| Compound | Space group | Theory | Remark | Result |
|---|---|---|---|---|
| Ru2TaIn | P4/mmm | r²SCAN | - | volume of the unit cell 64.36 Å³; number of atoms in the cell 4 |
| Re2IrNi3Ga2 | P-4m2 | BEEF-vdW | - | conventional cell volume (Z = 1) 106.3 Å³; volume per atom 13.29 Å³ |
| Pb2Mg6Se7S | Cm | GGA-PBEsol | doubtful: it relaxed to a cell whose proportions differ from the given one's by over 8% | unit-cell volume 707.7 Å³; number of atoms in the cell 32 |
| CsCu2Cl3 | Cmcm | PET-MAD-S 1.6 (machine-learned potential) | doubtful: it relaxed to a cell whose proportions differ from the given one's by over 8% | unit-cell volume 618.5 Å³; number of atoms in the cell 24; volume per atom 25.77 Å³ |
| Cs2SrCdAs2 | P-4m2 | PBEsol+D3 | - | cell volume (Z = 1) 200.6 Å³; volume per atom 33.43 Å³ |
| potassium disilicate | Cc | r²SCANh | - | volume of the unit cell (Z = 12) 1648 Å³ |
| Na2MgTeS4 | Imma | r²SCAN | - | unit cell volume 667.5 Å³; number of formula units Z 4 |
| SrPbNiWO6 | F-43m | r²SCAN | - | unit cell volume 497.1 Å³; number of formula units Z 4 |